Simulation summary

Formula, Symmetry, System, Theory, Remark, ΔE_f [eV/atom]
orthorhombic Rb₂CdSn, Cmcm, -, SG4, -, -0.16
tetragonal Nb₄MoAl, P4/mmm, -, r2SCAN+rVV10, -, -0.14
Ba4MnTaO8, Cmmm, -, r2SCAN+U, -, -3.06
hexagonal CrMoP₂, P6̄m2, "m/n superlattice, m = 4, n = 4", r2SCAN-L, -, -0.50
orthorhombic YPtNi, Imma, -, DFT-HSE06, -, -0.88
monoclinic C₁₆H₁₆FNO₃, P2₁, -, r2SCAN+rVV10, -, -0.19
C12H4N2O2, P-1, -, PBEsol+D3(BJ), doubtful: it includes the strain energy of another functional's geometry, 0.14
monoclinic La₄Ir₂Au₅, P2/m, -, DFT-r2SCAN, -, -0.81
monoclinic Ca₂HgO₂Br₂, C2/m, -, DFT-PBEsol, -, -2.02
tetragonal Pt₇GaGe₂, I4/mmm, -, DFT-r2SCAN, -, -0.42
triclinic Mo₁₁OsSi₂₄, P1, -, DFT-r2SCAN, -, -0.39
rhombohedral K₄Y₃MnS₈, R3̄m, -, r2SCAN+rVV10, -, -1.90
hexagonal Ti₄Mn₂C₅As, P6₃/mmc, -, DFT-PBEsol, -, -0.66
cubic Tl₄CaPu₃O₁₂, Im3̄m, -, r2SCAN+U, -, -2.19
ZnAt2, P42/nmc, -, DFT (LDA), -, -0.56
Ti2TcGa, P4/mmm, -, DFT-r2SCAN, -, -0.62
triclinic GdCu(SeO₃)₂Cl, P1̄, -, r2SCAN+U, -, -1.64
monoclinic H₂TeAsF₅, P2₁, -, r2SCAN+D3(BJ), "doubtful: the cells may differ in a second way, such as a distortion that only some of them made, so their differences needn't come from the stated change", -1.51
In2Ga5As5Sb2, R3m, -, PBEsol+D3(BJ), doubtful: it includes the strain energy of another functional's geometry, -0.15
chalcopyrite LiGaTe₂, I4̄2d, -, HSE06+D3, -, -0.71
orthorhombic HfNbSb, Pnma, -, DFT-r2SCAN, -, -0.49
Ag3GeF9, C2/c, -, DFT-r2SCAN, -, -1.79
hexagonal ScCu₃Al₂, P6₃/mmc, -, DFT-r2SCAN, -, -0.37
Rb3SrPb2F9, P-3m1, -, DFT-r2SCAN, -, -2.96